Computed values

When Ba4Pd2HfO8 [Cmmm] is calculated with HSE, the volume of the unit cell (30 atoms) is 514.5 Å³ and the volume per atom is 17.15 Å³.

We ran r²SCAN on monoclinic In1 S1 Se1 [C2/m] and found that its volume of the unit cell (Z = 4) is 284.9 Å³.

We ran GGA-PBE on tetragonal NbAs (niobium arsenide) [I4$_1$md] and found that its volume of the unit cell is 141.5 Å³, its number of atoms in the cell is 8 and its volume per atom is 17.69 Å³.

We ran r²SCAN on Ir5Pt4 [I4/mmm] and found that its unit cell volume (Z = 2) is 264.6 Å³ and its volume per atom is 14.70 Å³.